Simulation summary

Within hybrid DFT (HSE06), Ni4PdAuFe2 (P4/mmm) (remark: another spin order may be lower) is found to have a net moment of 10.47 μB/formula unit.

NbCoF6 (I4/mmm) was studied in r2SCAN+U (remark: the magnetic order is undecided), where its total magnetic moment equals 3.00 μB/formula unit.

AgYTe2 (R-3m) was studied in HSEsol, where its magnetic moment per formula unit equals 0.00 μB.

Within revTPSS, PdFe2 (C2/m) (remark: not the ground state) is found to have a total magnetic moment of 0.00 μB/formula unit.

Within TM, CoCu (Pmma) (remark: another spin order may be lower) is found to have a total magnetic moment of 1.73 μB per formula unit.

Al2CuLiTe4 (I-4) was studied in r2SCAN+rVV10, where its net moment per formula unit equals 0.00 μB.

Al3PtFe2 (P4/mmm) was studied in DFT (PBEsol) (remark: other calculations of this phase find no net moment), where its magnetic moment equals 0.51 μB per formula unit.

Within vdW-DF-cx, BiGeTe3 (R-3) is found to have a net moment per formula unit of 0.00 μB.

Within r2SCAN+rVV10, Sn3GeTe4 (R-3m) is found to have a magnetic moment of 0.00 μB/formula unit.

Within r2SCANh, Ruddlesden-Popper Ba2ZrO4 (I4/mmm) is found to have a magnetic moment of 0.00 μB/formula unit.

Within DFT (r2SCAN), SnOs2Zr3LaBaS (P4/nmm) (remark: the magnetic order is undecided) is found to have a total magnetization of 0.05 μB per formula unit.

Within r2SCAN+U+rVV10, GaInMnS4 (P3m1) is found to have a total spin moment per formula unit of 0.00 μB.

GaNa3P2 (Ibam) was studied in r2SCAN+rVV10, where its magnetic moment equals 0.00 μB/formula unit.

Ga4As2O9 (Pbam) was studied in DFT (r2SCAN), where its magnetic moment equals 0.00 μB/formula unit.

Within revTPSS, Zr2TaCo2 (Immm) is found to have a total magnetic moment of 0.00 μB/formula unit.

Ti2TaO6 (P-31m) was studied in DFT (r2SCAN), where its magnetic moment per formula unit equals 1.00 μB.